First-principles data

PBEsol+DMFT at 600 K with a fixed double counting predicts that Ti3VMn2C (space group Fd-3m) (double counting: fixed, bands: pbesol, kelvin: 600) has a magnetic ions' share of the states at the poorer edge of the gap by DMFT, taken as 0 if there is no gap or a wide band sets it of 0.00 % and an electronic heat capacity coefficient by DMFT of 21 mJ/(mol K²). r2SCAN+DMFT at 600 K with a fixed double counting gives Zr2Fe2In (space group Cmmm) (double counting: fixed, bands: r2scan, kelvin: 600) a magnetic ions' share of the states at the poorer edge of the gap by DMFT, taken as 0 if there is no gap or a wide band sets it of 0.00 % and an electronic heat capacity coefficient by DMFT of 16.5 mJ/(mol K²). PBEsol+DMFT at 600 K with a fixed double counting predicts that ErCoSi (space group Pnma) (remark: 4f levels left out) has a magnetic ions' share of the states at the poorer edge of the gap by DMFT, taken as 0 if there is no gap or a wide band sets it of 0.00 % and an electronic heat capacity coefficient by DMFT of 6.72 mJ/(mol K²). PBEsol+DMFT at 600 K with a fixed double counting predicts that YCoGe2 (space group Cmcm) has a magnetic ions' share of the states at the poorer edge of the gap by DMFT, taken as 0 if there is no gap or a wide band sets it of 0.00 % and an electronic heat capacity coefficient by DMFT of 5.04 mJ/(mol K²). r2SCAN+DMFT at 600 K with a fixed double counting predicts that Co2P (dicobalt phosphide) (space group P-6) has a magnetic ions' share of the states at the poorer edge of the gap by DMFT, taken as 0 if there is no gap or a wide band sets it of 0.00 % and an electronic heat capacity coefficient by DMFT of 16.5 mJ/(mol K²). PBEsol+DMFT at 600 K with a fixed double counting predicts that Hf2Ni9Sn (space group P4/mmm) (double counting: fixed, bands: pbesol, kelvin: 600) has a magnetic ions' share of the states at the poorer edge of the gap by DMFT, taken as 0 if there is no gap or a wide band sets it of 0.00 % and an electronic heat capacity coefficient by DMFT of 5 mJ/(mol K²). r2SCAN+DMFT at 600 K with a fixed double counting predicts that ErNbSi (space group P4/nmm) (remark: 4f levels left out) has a magnetic ions' share of the states at the poorer edge of the gap by DMFT, taken as 0 if there is no gap or a wide band sets it of 0.00 % and an electronic heat capacity coefficient by DMFT of 9 mJ/(mol K²). PBEsol+DMFT at 600 K with a fixed double counting predicts that CoAl5 (space group I4/mcm) has a magnetic ions' share of the states at the poorer edge of the gap by DMFT, taken as 0 if there is no gap or a wide band sets it of 0.00 % and an electronic heat capacity coefficient by DMFT of 4.38 mJ/(mol K²). r2SCAN+DMFT at 600 K with a fixed double counting gives Fe3CoCuAl5 (space group Pm) (double counting: fixed, bands: r2scan, kelvin: 600) a magnetic ions' share of the states at the poorer edge of the gap by DMFT, taken as 0 if there is no gap or a wide band sets it of 0.00 % and an electronic heat capacity coefficient by DMFT of 26 mJ/(mol K²). PBEsol+DMFT at 600 K with a fixed double counting gives Ni2Cu3 (space group P4132) (double counting: fixed, bands: pbesol, kelvin: 600) a magnetic ions' share of the states at the poorer edge of the gap by DMFT, taken as 0 if there is no gap or a wide band sets it of 0.00 % and an electronic heat capacity coefficient by DMFT of 11.5 mJ/(mol K²). r2SCAN+DMFT at 600 K with a fixed double counting predicts that NbVCr (space group Imma) has a magnetic ions' share of the states at the poorer edge of the gap by DMFT, taken as 0 if there is no gap or a wide band sets it of 0.00 % and an electronic heat capacity coefficient by DMFT of 3.78 mJ/(mol K²). PBEsol+DMFT at 600 K with a fixed double counting predicts that NiPd2 (space group Immm) (double counting: fixed, bands: pbesol, kelvin: 600) has a magnetic ions' share of the states at the poorer edge of the gap by DMFT, taken as 0 if there is no gap or a wide band sets it of 0.00 % and an electronic heat capacity coefficient by DMFT of 33.3 mJ/(mol K²). PBEsol+DMFT at 600 K with a fixed double counting predicts that V2GaC MAX phase has a magnetic ions' share of the states at the poorer edge of the gap by DMFT, taken as 0 if there is no gap or a wide band sets it of 0.00 % and an electronic heat capacity coefficient by DMFT of 6.72 mJ/(mol K²). PBEsol+DMFT at 600 K with a fixed double counting gives La12Ni6Pb (space group Im-3) a magnetic ions' share of the states at the poorer edge of the gap by DMFT, taken as 0 if there is no gap or a wide band sets it of 0.00 % and an electronic heat capacity coefficient by DMFT of 63.1 mJ/(mol K²). r2SCAN+DMFT at 600 K with a fixed double counting predicts that Hf3Fe2Si3 (space group Cmcm) has a magnetic ions' share of the states at the poorer edge of the gap by DMFT, taken as 0 if there is no gap or a wide band sets it of 0.00 % and an electronic heat capacity coefficient by DMFT of 17.44 mJ/(mol K²). PBEsol+DMFT at 600 K with a fixed double counting predicts that Ti5Ge4 (space group Pnma) has a magnetic ions' share of the states at the poorer edge of the gap by DMFT, taken as 0 if there is no gap or a wide band sets it of 0.00 % and an electronic heat capacity coefficient by DMFT of 14.4 mJ/(mol K²). PBEsol+DMFT at 600 K with a fixed double counting gives Hf3TiC4 (space group Pm-3m) a magnetic ions' share of the states at the poorer edge of the gap by DMFT, taken as 0 if there is no gap or a wide band sets it of 0.00 % and an electronic heat capacity coefficient by DMFT of 2.4 mJ/(mol K²). r2SCAN+DMFT at 600 K with a fixed double counting predicts that La8CoNi2 (space group Pbcm) (double counting: fixed, bands: r2scan, kelvin: 600) has a magnetic ions' share of the states at the poorer edge of the gap by DMFT, taken as 0 if there is no gap or a wide band sets it of 0.00 % and an electronic heat capacity coefficient by DMFT of 23.6 mJ/(mol K²). r2SCAN+DMFT at 600 K with a fixed double counting predicts that TiNiAs (space group Pnma) has a magnetic ions' share of the states at the poorer edge of the gap by DMFT, taken as 0 if there is no gap or a wide band sets it of 0.00 % and an electronic heat capacity coefficient by DMFT of 5.19 mJ/(mol K²). r2SCAN+DMFT at 600 K with a fixed double counting gives Ti4AlSb2 (space group I4/mcm) a magnetic ions' share of the states at the poorer edge of the gap by DMFT, taken as 0 if there is no gap or a wide band sets it of 0.00 % and an electronic heat capacity coefficient by DMFT of 32.62 mJ/(mol K²). PBEsol+DMFT at 600 K with a fixed double counting gives FeAl12 (space group Im-3) a magnetic ions' share of the states at the poorer edge of the gap by DMFT, taken as 0 if there is no gap or a wide band sets it of 0.00 % and an electronic heat capacity coefficient by DMFT of 11.2 mJ/(mol K²). r2SCAN+DMFT at 600 K with a fixed double counting gives Ni6AlGe (space group P4/mmm) a magnetic ions' share of the states at the poorer edge of the gap by DMFT, taken as 0 if there is no gap or a wide band sets it of 0.00 % and an electronic heat capacity coefficient by DMFT of 26.80 mJ/(mol K²). PBEsol+DMFT at 600 K with a fixed double counting predicts that polydymite (trinickel tetrasulfide) (Ni3S4) (double counting: fixed, kelvin: 600) has a magnetic ions' share of the states at the poorer edge of the gap by DMFT, taken as 0 if there is no gap or a wide band sets it of 0.00 % and an electronic heat capacity coefficient by DMFT of 14.7 mJ/(mol K²). PBEsol+DMFT at 600 K with a fixed double counting gives Heusler Rh2NiSn a magnetic ions' share of the states at the poorer edge of the gap by DMFT, taken as 0 if there is no gap or a wide band sets it of 0.00 % and an electronic heat capacity coefficient by DMFT of 34.8 mJ/(mol K²). r2SCAN+DMFT at 600 K with a fixed double counting predicts that MgCrSi (space group P4/nmm) (double counting: fixed, bands: r2scan, kelvin: 600) has a magnetic ions' share of the states at the poorer edge of the gap by DMFT, taken as 0 if there is no gap or a wide band sets it of 0.00 % and an electronic heat capacity coefficient by DMFT of 24 mJ/(mol K²). PBEsol+DMFT at 600 K with a fixed double counting gives TiVSb (space group Pnma) a magnetic ions' share of the states at the poorer edge of the gap by DMFT, taken as 0 if there is no gap or a wide band sets it of 0.00 % and an electronic heat capacity coefficient by DMFT of 6.9 mJ/(mol K²). PBEsol+DMFT at 600 K predicts that Sr2Ru3O9 (space group I23) (double counting: following, bands: pbesol, kelvin: 600) has a magnetic ions' share of the states at the poorer edge of the gap by DMFT, taken as 0 if there is no gap or a wide band sets it of 0.00 % and an electronic heat capacity coefficient by DMFT of 35 mJ/(mol K²). PBEsol+DMFT at 600 K with a fixed double counting gives Fe3Co2Al8 (space group I-43m) (double counting: fixed, bands: pbesol, kelvin: 600) a magnetic ions' share of the states at the poorer edge of the gap by DMFT, taken as 0 if there is no gap or a wide band sets it of 0.00 % and an electronic heat capacity coefficient by DMFT of 107 mJ/(mol K²). PBEsol+DMFT at 600 K with a fixed double counting predicts that Ho5Ni2Bi (space group I4/mcm) (remark: 4f levels left out) has a magnetic ions' share of the states at the poorer edge of the gap by DMFT, taken as 0 if there is no gap or a wide band sets it of 0.00 % and an electronic heat capacity coefficient by DMFT of 17.68 mJ/(mol K²). PBEsol+DMFT at 600 K with a fixed double counting gives florenskyite (TiFeP) a magnetic ions' share of the states at the poorer edge of the gap by DMFT, taken as 0 if there is no gap or a wide band sets it of 0.00 % and an electronic heat capacity coefficient by DMFT of 17.4 mJ/(mol K²). r2SCAN+DMFT at 600 K with a fixed double counting predicts that LaNiAs2 (space group P4/nmm) (double counting: fixed, bands: r2scan, kelvin: 600) has a magnetic ions' share of the states at the poorer edge of the gap by DMFT, taken as 0 if there is no gap or a wide band sets it of 0.00 % and an electronic heat capacity coefficient by DMFT of 9.04 mJ/(mol K²). PBEsol+DMFT at 600 K with a fixed double counting predicts that Sr3Ni8B8 (space group C2/m) has a magnetic ions' share of the states at the poorer edge of the gap by DMFT, taken as 0 if there is no gap or a wide band sets it of 0.00 % and an electronic heat capacity coefficient by DMFT of 17 mJ/(mol K²).